Calculations on MnGeP2 in I-42d, tetragonal with r²SCAN yield a maximum local moment m_max of 3.91 μB, a saturation magnetization of 0.00 T and an E(lowest non-FM order) − E(FM) of -198 meV per magnetic atom. Calculations on Fe2GeO5 in I41/amd, tetragonal with r2SCAN+U yield a maximum local moment m_max of 4.02 μB, a saturation magnetization of 0.00 T and an E(lowest non-FM order) − E(FM) of -59 meV per magnetic atom. Calculations on Li5Mn2AgP4 in I-4, tetragonal with r²SCAN yield a maximum local moment m_max of 3.78 μB, a saturation magnetization of 0.48 T, an absolute DOS spin polarization at E_F of 100 % and an E(lowest non-FM order) − E(FM) of 80 meV per magnetic atom. In the lab, Cr2O3 (R-3c) shows an ordered moment of 2.8 μB (corundum, for Cr, neutron diffraction). Calculations on eskolaite (Cr2O3) with r2SCAN+U+rVV10 yield a maximum local moment m_max of 2.38 μB, a saturation magnetization of 0.00 T and an E(lowest non-FM order) − E(FM) of -49 meV per magnetic atom. With r2SCAN+U, we obtain for Li2CrMoO4 in Imma, orthorhombic a maximum local moment m_max of 2.45 μB, a saturation magnetization of 0.00 T and an E(lowest non-FM order) − E(FM) of -151 meV per magnetic atom. With r2SCAN+U, we obtain for Rb3Co2O5 in C2/m, monoclinic (remark: the magnetic order is undecided) a maximum local moment m_max of 2.87 μB, a saturation magnetization of 0.00 T and an E(lowest non-FM order) − E(FM) of -282 meV per magnetic atom. With r²SCAN, we obtain for RuOBr2 in Immm, orthorhombic a maximum local moment m_max of 0.58 μB and a saturation magnetization of 0.00 T. Calculations on Na2VSiO5 in P4/nmm, tetragonal with GGA-PBEsol (remark: the magnetic order is undecided) yield a maximum local moment m_max of 0.67 μB, a saturation magnetization of 0.11 T and an E(lowest non-FM order) − E(FM) of 0.0 meV per magnetic atom. With r²SCAN, we obtain for MnCo4ZnGe2 in P4/mmm, tetragonal (remark: the magnetic order is undecided) a maximum local moment m_max of 3.21 μB, a saturation magnetization of 0.80 T, an absolute DOS spin polarization at E_F of 3 % and an E(lowest non-FM order) − E(FM) of 0.0 meV per magnetic atom. Calculations on CrVO5 in Cm with r2SCAN+U (remark: the magnetic order is undecided) yield a maximum local moment m_max of 0.80 μB, a saturation magnetization of 0.13 T and an E(lowest non-FM order) − E(FM) of 0.0 meV per magnetic atom. Calculations on Cu3O4 in Imma with r²SCAN yield a maximum local moment m_max of 0.93 μB, a saturation magnetization of 0.00 T, an absolute DOS spin polarization at E_F of 0.0 % and an E(lowest non-FM order) − E(FM) of -16 meV per magnetic atom. Experimentally, CrF3 (R-3c) has an ordered moment of 3 μB (for Cr, 4.2 K). With r2SCAN+rVV10, we obtain for CrF3 in Fddd, orthorhombic a maximum local moment m_max of 2.41 μB, a saturation magnetization of 0.68 T and an E(lowest non-FM order) − E(FM) of 3 meV per magnetic atom. Calculations on KNiCl3 in P63/mmc, hexagonal with r2SCAN+rVV10 yield a maximum local moment m_max of 1.58 μB, a saturation magnetization of 0.00 T and an E(lowest non-FM order) − E(FM) of -13 meV per magnetic atom. Calculations on Sr2VSiO6 in Fm-3m, cubic with r²SCAN (remark: the magnetic order is undecided) yield a maximum local moment m_max of 0.77 μB, a saturation magnetization of 0.11 T, an absolute DOS spin polarization at E_F of 100 % and an E(lowest non-FM order) − E(FM) of 0.0 meV per magnetic atom. Experimentally, Cr (Im-3m) has an ordered moment of 0.4 μB (for Cr, bulk). With GGA-PBE, we obtain for alpha-Cr a maximum local moment m_max of 1.02 μB, a saturation magnetization of 0.00 T, an absolute DOS spin polarization at E_F of 0.0 % and an E(lowest non-FM order) − E(FM) of -13 meV per magnetic atom. Calculations on ZrMn6Pb2Sn2P2 in P6/mmm, hexagonal with r²SCAN yield a maximum local moment m_max of 3.89 μB, a saturation magnetization of 0.00 T, an absolute DOS spin polarization at E_F of 0.0 % and an E(lowest non-FM order) − E(FM) of -24 meV per magnetic atom.